Calculated properties

Task: estimate the linear response in r²SCAN result for In3Te2 (space group R-3m).
Answer: electron-phonon mass enhancement parameter λ at the r2SCAN level 0.49